Calculated properties

Within r2SCAN, HfNb₆Mo₅ [P4/mmm] is found to have a resistivity at 300 K of a square wire 8 nm wide in r2SCAN of 25.3 μΩ cm.